Ca₂Pd₄CuGa₃ (P4̄m2, #115); DFT-r2SCAN (remark: metallic, and in good metals electrons carry most of the heat); B/G: 4.01; speed of longitudinal sound waves: 4.30 km s⁻¹; S-wave velocity VS: 1.86 km s⁻¹; mean sound velocity vm: 2.10 km s⁻¹; Debye temperature θD: 238 K; minimal lattice thermal conductivity (k_min): 0.64 W/mK
Sc₃Pd₃Ge₂Si (P6̄2m, #189); DFT-r2SCAN (remark: metallic, and in good metals electrons carry most of the heat); B/G: 2.03; speed of longitudinal sound waves: 5.70 km s⁻¹; S-wave velocity VS: 3.11 km s⁻¹; mean sound velocity vm: 3.47 km s⁻¹; Debye temperature θD: 403 K; minimal lattice thermal conductivity (k_min): 1.0 W/mK
SrAlO(BO₃) (Pccn, #56); DFT-r2SCAN; B/G: 2.42; speed of longitudinal sound waves: 5.63 km s⁻¹; S-wave velocity VS: 2.91 km s⁻¹; mean sound velocity vm: 3.26 km s⁻¹; Debye temperature θD: 405 K; minimal lattice thermal conductivity (k_min): 1.1 W/mK
SrMg3TiN4 (Cm); DFT-r2SCAN; B/G: 1.68; speed of longitudinal sound waves: 7.49 km s⁻¹; S-wave velocity VS: 4.32 km s⁻¹; mean sound velocity vm: 4.79 km s⁻¹; Debye temperature θD: 601 K; minimal lattice thermal conductivity (k_min): 1.6 W/mK
CaTaNbIr₂ (I4̄m2, #119); DFT-r2SCAN (remark: metallic, and in good metals electrons carry most of the heat); B/G: 2.82; speed of longitudinal sound waves: 4.58 km s⁻¹; S-wave velocity VS: 2.24 km s⁻¹; mean sound velocity vm: 2.52 km s⁻¹; Debye temperature θD: 274 K; minimal lattice thermal conductivity (k_min): 0.67 W/mK
Ti₃Ni₂Pd (P4/mmm, #123); DFT-r2SCAN (remark: metallic, and in good metals electrons carry most of the heat); B/G: 2.83; speed of longitudinal sound waves: 5.68 km s⁻¹; S-wave velocity VS: 2.78 km s⁻¹; mean sound velocity vm: 3.13 km s⁻¹; Debye temperature θD: 385 K; minimal lattice thermal conductivity (k_min): 1.1 W/mK
dilithium sulfate (Li₂SO₄) (Cmcm, #63); DFT-r2SCAN; B/G: 1.82; speed of longitudinal sound waves: 6.35 km s⁻¹; S-wave velocity VS: 3.57 km s⁻¹; mean sound velocity vm: 3.98 km s⁻¹; Debye temperature θD: 555 K; minimal lattice thermal conductivity (k_min): 1.7 W/mK
V₂PdPt₉ (P4/mmm, #123); DFT-r2SCAN (remark: metallic, and in good metals electrons carry most of the heat); B/G: 2.59; speed of longitudinal sound waves: 4.57 km s⁻¹; S-wave velocity VS: 2.31 km s⁻¹; mean sound velocity vm: 2.59 km s⁻¹; Debye temperature θD: 313 K; minimal lattice thermal conductivity (k_min): 0.84 W/mK